Simulation summary

Rb3BiPu2Te6 in C2/m | r2SCAN+rVV10 | nearest neighbours (Bi–Te) 3.16 Å | nearest neighbours (Pu–Te) 3.16 Å | nearest neighbours (Rb–Te) 3.63 Å
ScTiRuO6 in P-31c | r2SCAN | nearest neighbours (Ru–O) 1.95 Å | nearest neighbours (Ti–O) 1.95 Å | nearest neighbours (Sc–O) 2.13 Å
SrNi4Al8 in I4/mmm | r2SCAN | nearest neighbours (Ni–Al) 2.52 Å | nearest neighbours (Sr–Al) 3.00 Å
AgAu4Zn2 in I4/mmm | r2SCAN | nearest neighbours (Ag–Au) 2.80 Å | nearest neighbours (Au–Zn) 2.80 Å
Ba2SrCa6 in C2/m | r2SCAN | nearest neighbours (Ca–Ca) 3.83 Å | nearest neighbours (Sr–Ca) 3.98 Å | nearest neighbours (Ba–Ca) 4.17 Å
BaMg6In6 in Immm | r2SCAN | nearest neighbours (In–In) 2.94 Å | nearest neighbours (Mg–In) 3.01 Å | nearest neighbours (Mg–Mg) 3.05 Å | nearest neighbours (Ba–In) 3.51 Å
SrCa2PdPt6B2 in R-3m | r2SCAN | nearest neighbours (Pt–B) 2.18 Å | nearest neighbours (Pd–Pt) 2.78 Å | nearest neighbours (Sr–Pt) 3.16 Å | nearest neighbours (Ca–Pt) 3.20 Å
Gd2YN3 in P-3m1 | r2SCAN | nearest neighbours (Y–N) 2.46 Å | nearest neighbours (Gd–N) 2.48 Å
Sr3Ag2Al7 in R-3m | r2SCAN | nearest neighbours (Ag–Al) 2.71 Å | nearest neighbours (Al–Al) 2.84 Å | nearest neighbours (Sr–Ag) 3.33 Å | nearest neighbours (Sr–Al) 3.36 Å
Ca2NiIn8 in P4/mmm | r2SCAN | nearest neighbours (Ni–In) 2.73 Å | nearest neighbours (In–In) 2.91 Å | nearest neighbours (Ca–In) 3.24 Å
Rb3NaBe2H8 in P-3m1 | r2SCAN | nearest neighbours (Be–H) 1.44 Å | nearest neighbours (Na–H) 2.31 Å | nearest neighbours (Rb–H) 2.83 Å
Sr2NiRuO6 in P4/mnc | r2SCAN+U | nearest neighbours (Ru–O) 1.91 Å | nearest neighbours (Ni–O) 2.02 Å | nearest neighbours (Sr–O) 2.63 Å
Sr6Au2In in Immm | r2SCAN | nearest neighbours (Au–Au) 2.95 Å | nearest neighbours (Sr–Au) 3.15 Å | nearest neighbours (Sr–In) 3.51 Å
CsCdSbS3 in P21/m | r2SCAN+rVV10 | nearest neighbours (Sb–S) 2.44 Å | nearest neighbours (Cd–S) 2.53 Å | nearest neighbours (Cs–S) 3.51 Å
ZrV4S8 in P63/mmc | r2SCAN | nearest neighbours (V–S) 2.33 Å | nearest neighbours (Zr–S) 2.55 Å
Ti2PdZn8 in C2/m | r2SCAN | nearest neighbours (Zn–Zn) 2.56 Å | nearest neighbours (Pd–Zn) 2.65 Å | nearest neighbours (Ti–Zn) 2.71 Å
Ti3Zn2O in P4132 | r2SCAN | nearest neighbours (Ti–O) 2.12 Å | nearest neighbours (Zn–Zn) 2.51 Å
HfNb2Si in Cmcm | r2SCAN | nearest neighbours (Nb–Si) 2.60 Å | nearest neighbours (Hf–Si) 2.77 Å
Rb2Pm2PaSe6 in C2/m | r2SCAN+rVV10 | nearest neighbours (Pa–Se) 2.87 Å | nearest neighbours (Pm–Se) 2.94 Å | nearest neighbours (Rb–Se) 3.44 Å
Tl4Au6S5 in P31m | r2SCAN+rVV10 | nearest neighbours (Au–S) 2.32 Å | nearest neighbours (Tl–S) 3.04 Å | nearest neighbours (Tl–Au) 3.17 Å
LaMg4Ir in Pmma | r2SCAN | nearest neighbours (Mg–Ir) 2.67 Å | nearest neighbours (La–Ir) 2.74 Å | nearest neighbours (Mg–Mg) 2.91 Å
CoRu7 in P-6m2 | r2SCAN | nearest neighbours (Co–Ru) 2.59 Å | nearest neighbours (Ru–Ru) 2.61 Å
Ce2(CN2)NCl in Cmmm | r2SCAN | nearest neighbours (C–N) 1.23 Å | nearest neighbours (Ce–N) 2.32 Å | nearest neighbours (Ce–Cl) 3.23 Å
Ti10CrSb5 in I422 | r2SCAN | nearest neighbours (Cr–Sb) 2.64 Å | nearest neighbours (Ti–Ti) 2.64 Å | nearest neighbours (Ti–Cr) 2.74 Å | nearest neighbours (Ti–Sb) 2.76 Å
La2Pd4ZnSi3 in P-4m2 | r2SCAN | nearest neighbours (Pd–Si) 2.45 Å | nearest neighbours (Pd–Zn) 2.51 Å | nearest neighbours (La–Pd) 3.27 Å
Co4ZnGa11 in P2/m | r2SCAN | nearest neighbours (Co–Ga) 2.30 Å | nearest neighbours (Co–Zn) 2.41 Å
Y5MgZn6 in Immm | r2SCAN | nearest neighbours (Mg–Zn) 2.95 Å | nearest neighbours (Y–Zn) 2.97 Å
Mg4Ir2SnSi in P-6m2 | r2SCAN | nearest neighbours (Ir–Si) 2.52 Å | nearest neighbours (Ir–Sn) 2.52 Å | nearest neighbours (Mg–Ir) 2.82 Å | nearest neighbours (Mg–Mg) 2.87 Å
Ag6MgBr8 in Fm-3m | r2SCAN+rVV10 | nearest neighbours (Mg–Br) 2.71 Å | nearest neighbours (Ag–Br) 2.86 Å
Rb(O2)4 in C2/m | r2SCAN+rVV10 | nearest neighbours (O–O) 1.22 Å | nearest neighbours (Rb–O) 2.94 Å
CsTl2NpCl6 in P21/c | r2SCAN+U | nearest neighbours (Np–Cl) 2.75 Å | nearest neighbours (Tl–Cl) 3.13 Å | nearest neighbours (Cs–Cl) 3.37 Å
Ni2In-type strontium hydride | r2SCAN | nearest neighbours (Sr–H) 2.37 Å